Calculated properties

| Compound | Symmetry | Theory | Resistivity at 300 K of a square wire 8 nm wide [μΩ cm] |
|---|---|---|---|
| Al4Ga2NiNa | P4/mmm | DFT (PBEsol) | 19.8 |
| Zr5Al2SiN | C2/m | DFT (PBEsol) | 126.4 |